Calculated properties

With r²SCAN, we obtain for Mn5ZnGa2 (I4/mmm) a magnetic moment of 0.00 μB/atom.

Calculations on Mn2Ni5Sn (Pbam) with r²SCAN yield a magnetic moment of 1.29 μB/atom.